Within r²SCAN+rVV10, Cs2K2OI2 (I4/mmm) is found to have a density of 3.74 g/cm³, an E_hull (compound itself excluded from the hull) of -1 meV atom⁻¹ and an atomisation energy per atom of 2.87 eV atom⁻¹.
CaInGa (Pnma) was studied in r2SCAN, where its density equals 5.16 g/cm³, its atomisation energy per atom equals 2.97 eV atom⁻¹ and its density of states at the Fermi energy equals 0.314 per eV per atom.
Within r2SCAN, Mn5Pt2Ga (I4/mmm) is found to have a density of 10.54 g/cm³, an E_hull (compound itself excluded from the hull) of 3 meV atom⁻¹, an atomisation energy per atom of 4.29 eV atom⁻¹ and a density of states at the Fermi energy of 0.47 per eV per atom.
BaFeSi₂O₆ (P4/m) was studied in r²SCAN+U, where its density equals 3.90 g/cm³.
Within r2SCAN, TlScS₂ (P6₃/mmc) is found to have a density of 5.61 g/cm³ and an atomisation energy per atom of 4.60 eV atom⁻¹.
URh₂GaGe (P4/nmm) was studied in r2SCAN, where its density equals 10.96 g/cm³, its E_hull (compound itself excluded from the hull) equals 19 meV atom⁻¹, its atomisation energy per atom equals 5.33 eV atom⁻¹ and its density of states at the Fermi energy equals 0.77 per eV per atom.
RbSbTe₂ (R3̄m) was studied in r2SCAN, where its density equals 5.08 g/cm³, its E_hull (compound itself excluded from the hull) equals 12 meV atom⁻¹ and its atomisation energy per atom equals 2.56 eV atom⁻¹.
Within r²SCAN+U, KNa3FeO5 (P-1) is found to have a density of 3.19 g/cm³ and an E_hull (compound itself excluded from the hull) of 107 meV atom⁻¹.
Within rev-vdW-DF2, CaCu₂ (Imma) is found to have a density of 5.07 g/cm³, an E_hull (compound itself excluded from the hull) of -6 meV atom⁻¹ and a density of states at the Fermi energy of 0.38 per eV per atom.
Within r2SCAN, Ba₄CoO₅ (Pmmm) is found to have a density of 6.03 g/cm³ and an atomisation energy per atom of 5.14 eV atom⁻¹.
Within r²SCAN+D3, arsenic(V) chloride (I4₁/amd) is found to have a density of 2.35 g/cm³.
Ba₃SrN₂Br₂ (Pm) was studied in PBEsol, where its density equals 5.262 g/cm³, its nearest-neighbor distance averaged over all atoms equals 2.850 Å, its unit-cell parameter a equals 6.992 Å, its b-axis lattice constant equals 4.025 Å, its c lattice constant equals 8.050 Å and its interaxial angle β in the conventional cell equals 106.8 degrees.
Pb₂WO₅ (I4mm) was studied in PBE, where its density equals 6.85 g/cm³, its E_hull (compound itself excluded from the hull) equals 68 meV atom⁻¹ and its atomisation energy per atom equals 5.41 eV atom⁻¹.
Within r2SCAN, lithium hexafluorostannate (Fddd) is found to have a density of 3.75 g/cm³ and an atomisation energy per atom of 4.25 eV atom⁻¹.
Within r²SCAN+U, FeIF (P4₂/mmc) is found to have a density of 5.08 g/cm³.
Ba₂Co₂O₅ (C2/c) was studied in r²SCAN+U, where its density equals 5.38 g/cm³.
NiZr₃Te₆ (P1̄) was studied in r2SCAN, where its density equals 5.96 g/cm³, its atomisation energy per atom equals 4.50 eV atom⁻¹ and its density of states at the Fermi energy equals 0.071 per eV per atom.
Within r2SCAN, Sc2Pt3In (P-3m1) is found to have a density of 12.38 g/cm³, an E_hull (compound itself excluded from the hull) of -3 meV atom⁻¹, an atomisation energy per atom of 5.71 eV atom⁻¹ and a density of states at the Fermi energy of 0.47 per eV per atom.
Measurements on BaAg2SnS4 (I222) find a density of 4.99 g/cm³ (orthorhombic, single crystal, X-ray density). BaAg₂SnS₄ (I222) was studied in r²SCAN+rVV10, where its density equals 5.03 g/cm³, its E_hull (compound itself excluded from the hull) equals -30 meV atom⁻¹ and its atomisation energy per atom equals 3.97 eV atom⁻¹.
K₆AsOBr (F4̄3m) was studied in vdW-DF-cx, where its density equals 2.36 g/cm³ and its E_hull (compound itself excluded from the hull) equals 46 meV atom⁻¹.
Within r²SCAN+rVV10, Tl₅Tm₂Bi₃Te₁₀ (C2/m) is found to have a density of 7.80 g/cm³ and an E_hull (compound itself excluded from the hull) of 29 meV atom⁻¹.
Na₄Zr₃S₁₄ (C2/c) was studied in r²SCAN+rVV10, where its density equals 2.74 g/cm³, its E_hull (compound itself excluded from the hull) equals 86 meV atom⁻¹ and its atomisation energy per atom equals 4.29 eV atom⁻¹.
Experimentally, Si (phase not stated) has a cohesive energy of 108 kcal/mol (heat of atomisation). Experimentally, Si (α) has a density of 2.33 g/cm³ (298 K). elemental silicon (Pm) was studied in PBE, where its density equals 2.32 g/cm³, its E_hull (compound itself excluded from the hull) equals 93 meV atom⁻¹, its atomisation energy per atom equals 4.46 eV atom⁻¹ and its density of states at the Fermi energy equals 0.12 per eV per atom.
Cs₂NaMn₃P₃ (P4/nmm) was studied in r²SCAN+rVV10, where its density equals 4.25 g/cm³, its E_hull (compound itself excluded from the hull) equals 5 meV atom⁻¹ and its atomisation energy per atom equals 3.32 eV atom⁻¹.
Y₂Mg₃Rh₈Bi₃ (P4/mmm) was studied in r2SCAN, where its density equals 10.17 g/cm³, its atomisation energy per atom equals 4.48 eV atom⁻¹ and its density of states at the Fermi energy equals 0.37 per eV per atom.
Within PBE, L12 UIr₃ is found to have a density of 20.41 g/cm³, an E_hull (compound itself excluded from the hull) of -211 meV atom⁻¹, an atomisation energy per atom of 7.70 eV atom⁻¹ and a density of states at the Fermi energy of 0.91 per eV per atom.
Within r2SCAN, PbFCl-type calcium bromide fluoride (P4/nmm) is found to have a density of 3.73 g/cm³ and an E_hull (compound itself excluded from the hull) of -24 meV atom⁻¹.
Within PBE, Ti6BiSb (R-3) is found to have a density of 7.01 g/cm³, an E_hull (compound itself excluded from the hull) of 2 meV atom⁻¹, an atomisation energy per atom of 4.86 eV atom⁻¹ and a density of states at the Fermi energy of 1.71 per eV per atom.
GdYPt2In (P42/mnm) was studied in r2SCAN, where its density equals 11.23 g/cm³, its E_hull (compound itself excluded from the hull) equals 31 meV atom⁻¹, its atomisation energy per atom equals 5.54 eV atom⁻¹ and its density of states at the Fermi energy equals 0.61 per eV per atom.
Within r²SCAN+rVV10, LiMg2In2 (R-3m) is found to have a density of 4.37 g/cm³, an atomisation energy per atom of 2.25 eV atom⁻¹ and a density of states at the Fermi energy of 0.347 per eV per atom.
Within r2SCAN, ThCH (C2/m) (NSP calculation) is found to have a density of 9.08 g/cm³, an atomisation energy per atom of 5.73 eV atom⁻¹ and a density of states at the Fermi energy of 0.435 per eV per atom.
Within r²SCAN+rVV10, GdRu2Si2 (I4/mmm) is found to have a density of 8.32 g/cm³, an E_hull (compound itself excluded from the hull) of -164 meV atom⁻¹, an atomisation energy per atom of 6.40 eV atom⁻¹ and a density of states at the Fermi energy of 0.46 per eV per atom.